Computed values

r2SCAN gives AcMnOsGe₂ in #119 a N(E_F) including spin-orbit coupling of 0.35 per eV per atom.

r2SCAN predicts that ZrPt₂Zn₃ in #191 has a N(E_F) including spin-orbit coupling of 0.53 per eV per atom and an atomization energy per atom with SOC of 4.06 eV/atom.

r²SCAN+rVV10 predicts that BaAgSb in #160 has a N(E_F) including spin-orbit coupling of 0.02 per eV per atom.

r2SCAN gives Hf₂Cu₂Sn in #65 a N(E_F) including spin-orbit coupling of 0.73 per eV per atom.

r2SCAN predicts that Y₂Ir₃Ga₉ in #63 has a N(E_F) including spin-orbit coupling of 0.25 per eV per atom.

r2SCAN predicts that ZrAgSn in #186 has a N(E_F) including spin-orbit coupling of 0.34 per eV per atom.

r²SCAN+rVV10 predicts that Tl₂ThPuSe₄ in #10 has a N(E_F) including spin-orbit coupling of 0.46 per eV per atom.

r2SCAN gives YAu2GaAl in P4/nmm a N(E_F) including spin-orbit coupling of 0.39 per eV per atom.

r2SCAN predicts that Mg₈Pt₂Bi₃ in #65 has a N(E_F) including spin-orbit coupling of 0.21 per eV per atom.

r2SCAN gives MgPt₂ in #141 a N(E_F) including spin-orbit coupling of 0.39 per eV per atom and an atomization energy per atom with SOC of 4.69 eV/atom.

r2SCAN predicts that Hf₆MnGa₂ in #189 has a N(E_F) including spin-orbit coupling of 0.79 per eV per atom.

r2SCAN predicts that Au₂SiBi in #166 has a N(E_F) including spin-orbit coupling of 0.41 per eV per atom.